DFT results

| formula | symmetry | system | theory | remark | result |
|---|---|---|---|---|---|
| Hg3Tl4O2 | C2/m | - | r2SCAN+rVV10 | - | N(EF) with SOC 0.03 per eV per atom |
| CsKSe3 | Cmc21 | - | r2SCAN+rVV10 | - | atomic volume 33.4 Å³/atom |
| Zn3MgS4 | I-42m | (001) surface, half a layer of Zn termination above 2 S | DFT (r2SCAN) | - | surface energy γ 0.76 J/m^2 |
| H3PO4 (phosphoric acid) | Cm | at p = 1 GPa | r2SCAN+D4 | - | average electron effective mass 0.49 m_0 |
| Gd2GeO5 | P2_1/c | - | DFT (r2SCAN) | - | maximum phonon wavenumber 863 cm⁻¹; highest LO phonon frequency at Γ 852 cm⁻¹; average phonon frequency ⟨ω⟩ 339 cm⁻¹; Debye temp. (from avg. phonon frequency) 650 K; largest phonon band gap 129 cm⁻¹; ZPE 63.0 meV atom⁻¹ |
| VCs2Te2Se | C2/m | - | hybrid DFT (HSE06) | - | theoretical direct band gap 1.76 eV; theoretical fundamental gap including spin–orbit effects 1.75 eV |
| Zr2HfSe4 | C2/m | - | DFT (r2SCAN) | - | mean Bader atomic volume of hafnium 14.1 Å3; mean Bader atomic volume of zirconium 15.3 Å3; mean Bader atomic volume of selenium 28.3 Å3 |
| SnEu3I8 | R-3m | - | r2SCAN+rVV10 | - | mean Bader atomic volume of europium 22.0 Å3; mean Bader atomic volume of tin 25.8 Å3; mean Bader atomic volume of iodine 52.1 Å3 |
| CdHgMg2S4 | I-42m | Mg-site vacancy | r2SCAN with HSE06 band edges | further charges may be stable | transition level ε(4+/3+) measured from the VBM 0.10 eV; transition level ε(4+/3+) measured down from the CBM 2.48 eV; transition level ε(3+/2+) measured from the VBM 0.14 eV; transition level ε(3+/2+) measured down from the CBM 2.45 eV; transition level ε(2+/0) measured from the VBM 0.95 eV; transition level ε(2+/0) measured down from the CBM 1.63 eV |
| InNiSr | Pnma | lattice fixed to that of SrPtIn | TM | - | density of states within about 0.4 eV of the Fermi energy 0.704 states/eV per atom |
| RhInF6 | R-3 | evaluated at temperature T = 600 K | DFT (r2SCAN) | - | a-axis lattice thermal conductivity 3.4 W/mK; κph ∥ b 3.4 W/mK; lattice thermal conductivity along the c axis 5.0 W/mK |
| LiNa2Sb | P6_3/mmc | - | r2SCAN + spin-orbit coupling | - | SOC-induced valence-band spin splitting 0.00 meV; valence-band spin-splitting constant 0.00 eV Å; magnitude of the conduction-band spin splitting 0.00 meV; coefficient α of the linear-in-k spin splitting in the conduction band 0.00 eV Å |
| La4Br5Cl | C2/m | - | r2SCAN+rVV10 | - | zz component of the Cl electric-field-gradient tensor in its principal axis system -0.95 ×10²¹ V/m²; Cl-site field-gradient asymmetry parameter 0.87; size of the Cl NMR quadrupolar coupling CQ 1.88 MHz; highest Cl NQR frequency 1.05 MHz |
| Sc3Ru4Ga | P4/mmm | - | DFT (r2SCAN) | - | zz component of the Ga electric-field-gradient tensor in its principal axis system -2.48 ×10²¹ V/m²; Ga-site field-gradient asymmetry parameter 0.00; size of the Ga NMR quadrupolar coupling CQ 10.3 MHz; highest Ga NQR frequency 5.13 MHz |
| VTi3Sr4N8 | P4mm | - | revTPSS | - | net magnetic moment μ 0.00 Bohr magnetons per atom |
| Nb2CrSr3O9 | P-3m1 | - | r2SCAN+U | metallic, and in good metals electrons carry most of the heat | Pugh's ratio B/G 1.78; longitudinal wave velocity 7.47 km/s; shear sound velocity 4.24 km/s; mean sound velocity vm 4.71 km/s; TD 603 K; κph,min 1.6 W/mK |